Computed values

Ga3AlN4 (space group R3m); revPBE0; theoretical E_gap 4.2 eV [measured: Al0.25Ga0.75N (alloy, amorphous): optical gap = 4.1 eV (film, from transmission cutoff near 300 nm, UV-visible transmission)]
LiTlMnCl4 (space group P2_1/m); HSE06; theoretical E_gap 5.0 eV
cubic SrF2 (space group Fm-3m); evGW@r2SCAN; theoretical E_gap 11.5 eV
BaMg2Ge2 (space group P4/nmm); r2SCAN; theoretical E_gap 0.0 eV
Pb2TiBiSe6 (space group R-3), -3% biaxial strain in the (0001) plane; HSE06; theoretical E_gap 0.0 eV
WFePt2(100) (space group I4/mmm), 7.5 Å film; PBEsol; theoretical E_gap 0.0 eV
C11H8BrN3O (space group P-1), at 4 GPa; r2SCAN+D3(BJ); theoretical E_gap 2.1 eV
Li3Fe2TiO6 (space group P-1); HSE06; theoretical E_gap 1.7 eV
Fe0.25V1.75O3 (space group C2/c), disordered solid solution; HSE06; theoretical E_gap 2.0 eV
K3Mg2BiO6 (space group C2/m); TM; theoretical E_gap 2.3 eV
Sr4Al2Ge2BiAs (space group Pm); HSEsol; theoretical E_gap 0.0 eV
Ti3Pt2Si (space group P4/mmm), on the lattice of Ti3Pt2Ga; HSE06; theoretical E_gap 0.0 eV
Sr3AsP (space group C2/c); HSE06; theoretical E_gap 1.5 eV
HgGaCl4 (space group P-1), -2.4% uniaxial strain along [100]; SCAN+rVV10; theoretical E_gap 3.1 eV
PtSiS (space group Pca2_1), at 15 GPa; evGW0@r2SCAN; theoretical E_gap 2.4 eV
MgMn6O12 (space group Cc); HSE06; theoretical E_gap 2.9 eV
NdFeO3 (space group Pnma); HSE06 (remark: 4f levels left out); theoretical E_gap 3.6 eV [measured: optical gap = 2.06 eV (orthorhombic)]
Sn2GeSi5 (space group P-42m), +4.5% uniaxial strain along [110]; rev-vdW-DF2; theoretical E_gap 0.0 eV
UReC2 (space group Pnma); r2SCAN; theoretical E_gap 0.0 eV
FeSbO4 (space group I4_1md); HSE03; theoretical E_gap 2.6 eV
HgZnO2 (space group R-3m), -0.8% biaxial strain in the (10-10) plane; DD-r2SCANH (remark: doubtful: a label or description may not fit the structure that was computed); theoretical E_gap 2.8 eV
V2Cu3Ir3 (space group P-6m2), on the lattice of V2Ru3Ir3; LDA; theoretical E_gap 0.0 eV
K4ZnPu3O12 (space group Im-3m); r2SCAN+U; theoretical E_gap 1.2 eV
Hf2InGa2 (space group P4/mbm); r2SCAN; theoretical E_gap 0.0 eV